Simulation summary

According to mBEEF, MoNi3Zn2 (space group P4/mmm) has a cell volume of 71.66 Å³ and a number of formula units Z of 1.